We ran r2SCAN+rVV10 on Br$_{3}$GaIn (P2$_{1}$/c) and found that its bromine 4p occupation number per atom is 5.3 and its DOS-weighted average of E − E$_{VBM}$ over occupied Br 4p states is -2.45 eV. When Au$_{7}$Ga (Fm$\bar{3}$m) is calculated with DFT-r2SCAN, the gold 5d occupation number per atom is 9.7, the Au 5d-band center vs. E$_{F}$ (occupied states) is -4.47 eV, the gallium 4s occupation number per atom is 1.5, the Ga 4s-band center vs. E$_{F}$ (occupied states) is -6.31 eV, the gallium 4p occupation number per atom is 2.4 and the Ga 4p-band center vs. E$_{F}$ (occupied states) is -4.29 eV. We ran DFT-r2SCAN on SnTa (P2$_{1}$3) and found that its tantalum 5d occupation number per atom is 4.1, its Ta 5d-band center vs. E$_{F}$ (occupied states) is -2.11 eV, its tin 5s occupation number per atom is 1.3, its Sn 5s-band center vs. E$_{F}$ (occupied states) is -7.96 eV, its tin 5p occupation number per atom is 2.8 and its Sn 5p-band center vs. E$_{F}$ (occupied states) is -3.40 eV. We ran DFT-r2SCAN on Li$_{10}$SSe$_{4}$ (R$\bar{3}$m) and found that its selenium 4p occupation number per atom is 5.4, its DOS-weighted average of E − E$_{VBM}$ over occupied Se 4p states is -1.35 eV, its sulfur 3p occupation number per atom is 5.4 and its DOS-weighted average of E − E$_{VBM}$ over occupied S 3p states is -1.71 eV. We ran DFT-r2SCAN on CaCuGe$_{2}$SiSr (Fmmm) and found that its silicon 3p occupation number per atom is 3.4 and its Si 3p-band center vs. E$_{F}$ (occupied states) is -2.89 eV. When ZrFe4Si2 (Pnnm) is calculated with DFT-r2SCAN, the zirconium 4d occupation number per atom is 3.2, the Zr 4d-band center vs. E$_{F}$ (occupied states) is -2.56 eV, the iron 3d occupation number per atom is 6.8, the Fe 3d-band center vs. E$_{F}$ (occupied states) is -2.60 eV, the silicon 3p occupation number per atom is 3.2 and the Si 3p-band center vs. E$_{F}$ (occupied states) is -3.92 eV. When YZrTaN3 (P21/m) is calculated with DFT-r2SCAN, the yttrium 4d occupation number per atom is 1.6, the Y 4d-band center vs. E$_{F}$ (occupied states) is -3.84 eV, the zirconium 4d occupation number per atom is 2.4, the Zr 4d-band center vs. E$_{F}$ (occupied states) is -3.77 eV, the tantalum 5d occupation number per atom is 3.3 and the Ta 5d-band center vs. E$_{F}$ (occupied states) is -3.59 eV. When C$_{22}$H$_{20}$F$_{4}$I$_{2}$N$_{4}$O$_{2}$ (P$\bar{1}$) is calculated with r2SCAN+rVV10, the carbon 2p occupation number per atom is 2.6, the DOS-weighted average of E − E$_{VBM}$ over occupied C 2p states is -5.24 eV, the hydrogen 1s occupation number per atom is 0.6, the DOS-weighted average of E − E$_{VBM}$ over occupied H 1s states is -5.69 eV, the oxygen 2p occupation number per atom is 4.7 and the DOS-weighted average of E − E$_{VBM}$ over occupied O 2p states is -2.95 eV. We ran r2SCAN+rVV10 on CsNpSSe (P$\bar{3}$m1) and found that its cesium 5p occupation number per atom is 6.0, its DOS-weighted average of E − E$_{VBM}$ over occupied Cs 5p states is -9.94 eV, its neptunium 6d occupation number per atom is 1.9, its neptunium 5f occupation number per atom is 4.2, its DOS-weighted average of E − E$_{VBM}$ over occupied Np 5f states is -1.03 eV and its selenium 4p occupation number per atom is 4.7. We ran r2SCAN+rVV10 on K2MgBr6 (C2/m) and found that its potassium 3p occupation number per atom is 6.0, its K 3p-band center vs. E$_{F}$ (occupied states) is -12.66 eV, its bromine 4p occupation number per atom is 5.5 and its Br 4p-band center vs. E$_{F}$ (occupied states) is -2.17 eV. When AsCdCsS$_{3}$ (P2$_{1}$/c) is calculated with r2SCAN+rVV10, the cesium 5p occupation number per atom is 6.0, the DOS-weighted average of E − E$_{VBM}$ over occupied Cs 5p states is -7.51 eV, the cadmium 4d occupation number per atom is 10, the DOS-weighted average of E − E$_{VBM}$ over occupied Cd 4d states is -7.54 eV, the arsenic 4s occupation number per atom is 1.7 and the DOS-weighted average of E − E$_{VBM}$ over occupied As 4s states is -10.22 eV. We ran r2SCAN+rVV10 on BrCl$_{2}$Y$_{2}$ (C2/m) and found that its yttrium 4d occupation number per atom is 1.8, its DOS-weighted average of E − E$_{VBM}$ over occupied Y 4d states is -2.47 eV, its bromine 4p occupation number per atom is 5.4, its DOS-weighted average of E − E$_{VBM}$ over occupied Br 4p states is -4.64 eV, its chlorine 3p occupation number per atom is 5.4 and its DOS-weighted average of E − E$_{VBM}$ over occupied Cl 3p states is -5.94 eV. When Ge$_{4}$Mn$_{6}$ScSn$_{2}$ (P6/mmm) is calculated with DFT-r2SCAN, the scandium 3d occupation number per atom is 2.0, the Sc 3d-band center vs. E$_{F}$ (occupied states) is -2.11 eV, the manganese 3d occupation number per atom is 5.9, the Mn 3d-band center vs. E$_{F}$ (occupied states) is -2.13 eV, the tin 5s occupation number per atom is 1.4 and the Sn 5s-band center vs. E$_{F}$ (occupied states) is -7.84 eV. We ran DFT-r2SCAN on Ga$_{12}$Hf$_{3}$Sc (P4mm) and found that its scandium 3d occupation number per atom is 2.1, its Sc 3d-band center vs. E$_{F}$ (occupied states) is -2.13 eV, its hafnium 5d occupation number per atom is 3.4, its Hf 5d-band center vs. E$_{F}$ (occupied states) is -2.80 eV, its gallium 4s occupation number per atom is 1.0 and its Ga 4s-band center vs. E$_{F}$ (occupied states) is -6.58 eV. When C$_{9}$H$_{9}$BrN$_{2}$O$_{4}$ (P$\bar{1}$) is calculated with r2SCAN+rVV10, the carbon 2p occupation number per atom is 2.5, the DOS-weighted average of E − E$_{VBM}$ over occupied C 2p states is -5.55 eV, the hydrogen 1s occupation number per atom is 0.6, the DOS-weighted average of E − E$_{VBM}$ over occupied H 1s states is -6.86 eV, the oxygen 2p occupation number per atom is 4.7 and the DOS-weighted average of E − E$_{VBM}$ over occupied O 2p states is -3.68 eV. When Cu3Ag (C2/m) is calculated with DFT-r2SCAN, the copper 3d occupation number per atom is 9.8, the Cu 3d-band center vs. E$_{F}$ (occupied states) is -2.79 eV, the silver 4d occupation number per atom is 9.8 and the Ag 4d-band center vs. E$_{F}$ (occupied states) is -5.22 eV.